1. BaSrRhO3 (C2/m): MACE-MPA-0 (machine-learned potential) unit cell volume (Z = 4) 397.3 Å³
2. PbSn4 (I-4m2): PBEsol unit cell volume 725.1 Å³, number of formula units Z 4, volume per atom 36.25 Å³
3. Zr4CrCN4 (I4mm): SevenNet-l3i5 (machine-learned potential) unit cell volume (20 atoms) 240.9 Å³
4. WSnO4 (P213): PBEsol unit cell volume 390.5 Å³, number of atoms in the cell 24
5. NbMn2Al (Fm-3m): PBE unit cell volume (16 atoms) 215.8 Å³
6. AuCr4S8 (F-43m): r²SCAN unit cell volume (52 atoms) 970.3 Å³
7. In5Ga3As8 (C2/m): PBEsol unit cell volume 674.3 Å³, number of formula units Z 2
8. MgTi2N3 (C2/m): r²SCAN unit cell volume 230.4 Å³, number of formula units Z 4, volume per atom 9.600 Å³
9. Zr3ZnIn2 (P4/mmm): LDA unit cell volume 117.4 Å³, number of atoms in the cell 6, volume per atom 19.56 Å³
10. Y5Ru4Ni (P4/mmm): SevenNet-l3i5 (machine-learned potential) unit cell volume (Z = 1) 199.0 Å³
11. SnO2 (C2/m): MACE-MPA-0 (machine-learned potential) unit cell volume (Z = 6) 238.8 Å³
12. CrPS4 (C2/m): LDA unit cell volume (Z = 4) 449.2 Å³